Calculated properties

With r²SCAN, we obtain for rhombohedral titanium ruthenium telluride (Ti3RuTe6) [R-3] a magnetization M of 0.2 μ_B/atom. Calculations on monoclinic lanthanum zinc titanium oxide (La2ZnTiO6) [P21/c] with r²SCAN yield a rate of change of the top mode's frequency with pressure of 6.4 cm-1/GPa, a Grüneisen parameter γi of the highest-wavenumber mode of 1.49, a smallest Gruneisen parameter of phonon modes at 50 cm-1 and above of -1.22 and a modulus of volume elasticity of 164 GPa. Calculations on interstitial H in MgZnO2 [R-3m] with HSE06 yield a transition level (-/+) above Ev of 4.27 eV and a transition level (-/+) below Ec of 0.20 eV. With r²SCAN, we obtain for Ba3Sc2O5Te [P4/mmm] a Te c-axis RMS displacement at 298 K of 0.114 Å and a root mean square atomic displacement (Te, ⊥ c, 298 K) of 0.086 Å. With r²SCAN, we obtain for Pt3ZnB [C2/m] a C_abs/V of a small sphere in water (400–700 nm) of 17 μm²/μm³ and a C_abs/V of a small sphere in water (700–1350 nm) of 5.2 μm²/μm³. Calculations on cubic radium indium niobium oxide (Ra2InNbO6) [Fm-3m] with r²SCAN yield an enthalpy of formation of -2.8 eV atom⁻¹. With r²SCAN, we obtain for hexagonal strontium calcium zinc silicide (Sr2Ca2Zn3Si5) [P-6m2] a lightness in the CIE L*a*b* color space of 74, an a* value of 0.00, a color parameter b* of 5 and a C*ab of 5. With r²SCAN + SOC, we obtain for electrons in Sb2Se3 [R-3c] (remark: The undoped crystal's own electrons and holes change the coefficient by 10 μV/K or more up to 10¹⁹ per cm³ at 300 K, up to 10²⁰ at 600 K and up to 10²⁰ at 900 K, and the second set's often at heavier doping and lower temperature too. Those values hang on the gap, and on giving electrons and holes the same relaxation time. r2SCAN usually makes a gap too narrow. HSE06 gives these bands a gap of 0.30 eV) a maximum power factor per unit relaxation time (PF/τ) at 300 K of 27 ×10¹⁰ W/(m K² s), a maximum power factor per unit relaxation time (PF/τ) at 600 K of 64 ×10¹⁰ W/(m K² s) and a maximum power factor per unit relaxation time (PF/τ) at 900 K of 84 ×10¹⁰ W/(m K² s).